Calculated properties

Within r2SCAN meta-GGA, intermetallic MgScIrPt (F-43m) is found to have a unit-cell volume of 257.0 Å³ and a number of formula units Z of 4.
Within r2SCAN meta-GGA, rubidium iridium selenide (RbIrSe₂) (R-3m) is found to have a cell volume (hexagonal axes, 12 atoms) of 289.8 Å³.
Within PET-OMat-S (machine-learned potential), SrCa₃Pd₄Cu₂Ge₆ (Cm) is found to have a unit cell volume of 648.6 Å³ and a number of formula units Z of 2.
Within SevenNet-0 (machine-learned potential), iron oxide (Fe₂O₃) (R-3c) is found to have a conventional cell volume (hexagonal axes) of 320.2 Å³ and a number of atoms in the cell of 30.
barium iridium zinc nitride (Ba₂IrZnN) (P4/mmm) was studied in MS0, where its cell volume equals 126.2 Å³ and its number of formula units Z equals 1.
Within DFT-LDA, cadmium antimonide (CdSb) (Fm-3m) is found to have a unit cell volume (Z = 4) of 198.8 Å³.
Within r2SCAN+rVV10, tantalum tungsten oxide (TaWO₅) (C2/c) is found to have a unit cell volume of 336.8 Å³, a number of formula units Z of 4 and a volume per atom of 12.03 Å³.
Within r2SCAN meta-GGA, intermetallic IrCuAl₄ (C2/m) is found to have a unit cell volume of 168.6 Å³ and a number of formula units Z of 2.
Ag₂SeO₄ (Fddd) was studied in r2SCAN meta-GGA, where its cell volume (56 atoms) equals 826.6 Å³ and its volume per atom equals 14.76 Å³.
radium rhodium germanide (RaRh₄Ge₃) (P4/mmm) was studied in r2SCAN meta-GGA, where its volume of the conventional unit cell equals 156.9 Å³, its number of formula units Z equals 1 and its volume per atom equals 19.61 Å³.
intermetallic Ca₂V₂Ni₁₁Pd (I4/mmm) was studied in GGA-PBEsol, where its unit cell volume equals 395.4 Å³, its number of formula units Z equals 2 and its volume per atom equals 12.36 Å³.
Within PBE+D3(BJ), TeSe5 (C2) (remark: doubtful: it relaxed to a cell whose proportions differ from the given one's by over 8%) is found to have a cell volume of 305.3 Å³, a number of atoms in the cell of 12 and a volume per atom of 25.44 Å³.
Within optB88-vdW, W₂Se₃Te (P3m1) is found to have a volume of the unit cell (6 atoms) of 136.8 Å³ and a volume per atom of 22.80 Å³.
InAl₂Sb₂As (Imm2) was studied in PET-OMat-S (machine-learned potential), where its cell volume V equals 357.6 Å³ and its number of atoms in the cell equals 12.
cobalt iridium nickel silicide (CoIr₂Ni₅Si₈) (Pm) was studied in GFN1-xTB (tight binding), where its volume of the unit cell equals 223.5 Å³, its number of formula units Z equals 1 and its volume per atom equals 13.97 Å³.
Within r2SCAN+D3(BJ), C₁₆H₂₄I₄CuN₂ (C2) is found to have a unit cell volume of 1152 Å³ and a number of atoms in the cell of 94.